Q: What does CHGNet 0.3.0 (machine-learned potential) give for hexagonal RuB in P63/mmc?
A: The unit-cell volume (4 atoms) is 40.97 Å³.

Q: What does PBE+D3 give for chalcopyrite CdGeP2 in I-42d?
A: The unit-cell volume (16 atoms) is 355.7 Å³.

Q: What does DFT-r2SCAN give for monoclinic Ga2Mg2BaN4 in Cm?
A: The conventional cell volume is 240.5 Å³, the number of atoms in the cell is 18 and the volume per atom is 13.36 Å³.

Q: What does DFT-r2SCAN give for Fr2RbLaF6 in Fm-3m?
A: The unit-cell volume (40 atoms) is 994.0 Å³ and the volume per atom is 24.85 Å³.

Task: estimate the DFT (LDA) result for IrO2 in P42/mnm.
Answer: unit cell volume (6 atoms) 62.55 Å³ and volume per atom 10.42 Å³

Task: estimate the DFT-r2SCAN result for monoclinic In4BaAs2 in C2/m.
Answer: unit-cell volume 400.6 Å³ and number of atoms in the cell 14

Task: estimate the DFT-HSE06 result for tetragonal FeRu3WSi5 in P4mm.
Answer: unit-cell volume 121.4 Å³, number of atoms in the cell 10 and volume per atom 12.14 Å³

Task: estimate the r2SCAN+rVV10 result for C12H6Br4 in C2/c.
Answer: unit-cell volume 1241 Å³, number of atoms in the cell 88 and volume per atom 14.10 Å³

Task: estimate the DFT-PBEsol result for orthorhombic SnPdAg2 in Pmn21.
Answer: conventional cell volume 137.2 Å³ and number of atoms in the cell 8

Task: estimate the r2SCAN+U result for monoclinic NbCoBaO5 in C2/c.
Answer: conventional cell volume 461.8 Å³ and number of formula units Z 4

Q: What does DFT-HSE06 give for tetragonal LuHO in P4/nmm?
A: The cell volume is 77.22 Å³ and the number of atoms in the cell is 6.

Task: estimate the DFT-HSE06 result for orthorhombic ZnCu2Pt6 in Fmmm.
Answer: unit cell volume 513.4 Å³ and number of formula units Z 4

Task: estimate the DFT-HSE06 result for rhombohedral Hf5Pt2Ni3Ac4Ge4As2F10 in R3m.
Answer: unit cell volume (hexagonal axes) 1540 Å³ and number of atoms in the cell 90

Q: What does PBE0 give for monoclinic In2O3 in C2/m?
A: The unit cell volume (Z = 6) is 365.0 Å³ and the volume per atom is 12.17 Å³.

Q: What does PET-OMat-S (machine-learned potential) give for orthorhombic W2C in Pbcn?
A: The volume of the conventional unit cell (Z = 4) is 151.9 Å³.

Task: estimate the DFT-r2SCAN result for WMnRuAl in F-43m.
Answer: unit cell volume (16 atoms) 213.6 Å³

Task: estimate the DFT-r2SCAN result for W2Ta3 in Fmmm.
Answer: cell volume V (20 atoms) 341.3 Å³ and volume per atom 17.07 Å³

Q: What does DFT-PBEsol give for monoclinic CoFeBaP2 in C2?
A: The unit cell volume (30 atoms) is 512.9 Å³ and the volume per atom is 17.10 Å³.

Task: estimate the DFT-PBE result for tetragonal NbBiO4 in P-4m2.
Answer: volume of the unit cell (Z = 1) 77.67 Å³ and volume per atom 12.94 Å³

Task: estimate the DFT-HSE06 result for Sc2AlN3 in I4/mmm.
Answer: unit cell volume (12 atoms) 125.7 Å³ and volume per atom 10.47 Å³

Task: estimate the r2SCAN+rVV10 result for monoclinic Co3USi2 in C2/m.
Answer: unit cell volume 482.8 Å³, number of formula units Z 6 and volume per atom 13.41 Å³

Q: What does CHGNet 0.3.0 (machine-learned potential) give for Ru2Cu3 in R-3m?
A: The cell volume V (hexagonal axes) is 194.5 Å³ and the number of formula units Z is 3.

Task: estimate the DFT-PBEsol result for monoclinic MoRb2O2S2 in C2/c.
Answer: unit cell volume 705.1 Å³ and number of formula units Z 4

Q: What does DFT-r2SCAN give for orthorhombic Pb3Ca7N2 in Cmmm?
A: The unit-cell volume (Z = 2) is 587.8 Å³ and the volume per atom is 24.49 Å³.